Simulation summary

According to PET-OMat-S (machine-learned potential), tetragonal IrAg6 [I4/mmm] has a C44 of 39.00 GPa, a ν (Hill average) of 0.374, a speed of sound (longitudinal, polycrystalline) of 3.570 km/s, a transverse elastic wave velocity in the polycrystal of 1.601 km/s and a θ_D from elastic constants of 208.4 K.
At the r2SCAN+rVV10 level, BiAlO3 [I4/m] shows a bulk modulus B_0 of 91 GPa.
According to DFT-r2SCAN, Ca2TiSnSi2O10 [P-1] has a largest eigenvalue of κ_lat (r2SCAN, phonon BTE, T = 300 K) of 3.33 W/m-K.
According to DFT-r2SCAN, monoclinic Sr(BF4)F [C2/c] (remark: elastically unstable) has an elastic stiffness constant C11 of 54.8 GPa, an elastic stiffness constant C12 of 2.9 GPa, an elastic stiffness constant C13 of 25.5 GPa, an elastic stiffness constant C22 of 2.9 GPa, an elastic stiffness constant C23 of 1.8 GPa and an elastic stiffness constant C33 of 36.5 GPa.
According to r2SCAN+rVV10 with HSE06 band edges, Ba-site La in orthorhombic BaAg2SnSe4 [I222] (remark: further charges may be stable) has a (1+/1−) CTL above the VBM of 0.58 eV and a (1+/1−) CTL below the CBM of 0.28 eV.
At the r2SCAN+rVV10 level, F-43m CdS(110) on C2/m AlWO4(20-1) shows a work of interfacial separation of 0.351 J/m2, a shortest distance across the interface of 2.37 Å and an interface dipole of 0.313 eV.
At the r2SCAN+rVV10 level, InPO4(011) covered by LaCu2(10-11) (remark: this method failed a lab check: work of separation) shows a work of interfacial separation of 2.13 J/m2.
At the PBE0 level, a complex of Hf-site Ca and Hf-site Ti in baddeleyite-type HfO2 shows a (2−/3−) CTL above the VBM of 4.77 eV.
At the DFT-r2SCAN level, Cu-site Au in monoclinic PtCuZn3 [C2/c] (substitution level 1/6) shows a substitutional energy of -0.06 eV.
According to DFT-r2SCAN, monoclinic ZrO2 (gap: HSE06, wavelength: 589, thickness: 500) has a theoretical Kane parameter E_p for the transition across the lowest direct bandgap of 0.54 eV.
According to DFT-HSE06, n-type carriers in monoclinic SmTiO3Cl [C2/m] (remark: The electrons are so heavy that they may hop rather than move in bands, which the calculation assumes) has a S (600 K, doping 1e+18 cm⁻³) of -782 μV/K, a S (600 K, doping 1e+19 cm⁻³) of -584 μV/K, a S (600 K, doping 1e+20 cm⁻³) of -386 μV/K and a S (600 K, doping 1e+21 cm⁻³) of -185 μV/K.
At the DFT-r2SCAN level, rhombohedral CaTiSb(PO4)3 [R3c] shows an energy above hull (E_hull) of 65 meV per atom, an E_coh per atom of 5.54 eV/atom, a crystallographic density D_x of 3.35 g/cm^3 and a formation energy per atom including spin-orbit coupling of -2.560 eV/atom.